First-principles data

We ran hybrid DFT (HSE06) on a mercury interstitial in Ag2HgI4 (P-42m, No. 111) (remark: further charges may be stable) and found that its transition level (+2/0) above Ev is 1.16 eV and its transition level (+2/0) below Ec is 0.87 eV.